Calculated properties

compound, symmetry, case, method, remark, result, experiment
monoclinic PtSiS, P21/c, -, r²SCANh, -, total magnetic moment per atom 0.0 μB per atom, -
orthorhombic HfLu2O5, Imm2, -, r2SCAN, -, static dielectric constant κ 14, -
CsCl-type HgCa, -, -, r2SCAN, -, total magnetic moment per atom 0.0 μB per atom, -
orthorhombic CuKS, Pnma, -, r2SCAN, -, V/N 29 Å3/atom, -
hexagonal Zn3Au2Rb, P6/mmm, -, r2SCAN, -, density ρ 8.77 g/cm3; E_hull (compound itself excluded from the hull) 73 meV atom⁻¹; cohesive energy per atom 2.19 eV/atom; DOS at the Fermi level 0.21 per eV per atom, -
tetragonal SnMo2Ti, P42/mmc, -, r2SCAN, -, modulus of elasticity in shear 87 GPa; Young's modulus of elasticity 226 GPa, -
tetragonal Al3GaFe2, P4mm, -, r2SCAN, -, V/N 13 Å3/atom, -
orthorhombic CoBr2, Pnnm, -, r²SCAN+U+rVV10, -, ΔH_f -0.6 eV/atom, CoBr2 (P-3m1): formation enthalpy = -0.763 eV/atom (298 K)
TlBiTe2, R-3m, "Zn substituting for Tl, 1 in 7", r2SCAN, doubtful, total spin moment m_s of the cell 0.250 μB; largest on-site spin moment 0.067 μB, -
monoclinic Ba7B16O31, C2, -, r2SCAN, -, static dielectric constant κ 6, -
D022 Al3Ta, -, -3.6% (110) biaxial strain, PBEsol, doubtful, bulk resistivity at room temperature 22 μΩ cm, unstrained Al3Ta (I4/mmm): resistivity = 141.9 μΩ cm
GaSb, -, -, LDA, -, V/N 28 Å3/atom, -